glassy SiAlON (27.6 at.% Si, 12.4 at.% Al, 32.4 at.% O and 27.6 at.% N) was studied in r2SCAN+rVV10 (remark: a learned potential made the glass), where its density (d) equals 2.887 g/cc, its modulus of elasticity in tension equals 160.850 GPa, its average cation coordination number equals 4.126, its average bond length equals 1.740 Å and its formation energy equals -2.081 eV per atom.

AgHg$_2$AlS$_4$ [I$\bar{4}$2m] was studied in DFT-r2SCAN, where its max. phonon frequency equals 446 1/cm, its highest long-wavelength LO phonon frequency ω$_{LO}$ equals 446 1/cm, its mean phonon frequency equals 186 1/cm, its Debye temperature θ$_D$ from the average phonon frequency equals 357 K, its largest phonon DOS gap equals 57 1/cm and its zero-point vibrational energy equals 34.6 meV atom⁻¹.

VSeTe [P3m1] was studied in rev-vdW-DF2, where its V/N equals 22.3 Å^3/atom.

Within DFT-r2SCAN, FeCo$_2$Ir [P4/mmm] is found to have a magnetic moment at the Fe site of 3.12 Bohr magnetons, a magnetic moment at the Co site of 2.07 Bohr magnetons and a magnetic moment at the Ir site of 0.74 Bohr magnetons.

Within DFT-r2SCAN, Ba$_6$PdAg [R$\bar{3}$] is found to have a bulk modulus K of 12 GPa.

Within r2SCAN+rVV10, Sr$_3$Sn$_2$N$_2$ [P2$_1$/m] is found to have a Sr 4d partial density of states at the Fermi level per eV per Sr atom of 0.12, a Sn 5s partial density of states at the Fermi level per eV per Sn atom of 0.014, a Sn 5p partial density of states at the Fermi level per eV per Sn atom of 0.38 and a N 2p partial density of states at the Fermi level per eV per N atom of 0.087.

KLi$_2$Sb [Pmmn] (on the lattice of KLi2As) was studied in DFT-HSE06, where its computed VBM–CBM gap equals 1.53 eV.

Within rev-vdW-DF2, ordered Sb$_2$Se$_2$Te$_{0.5}$S$_{0.5}$ [C2/m] is found to have a V/N of 27.5 Å^3/atom.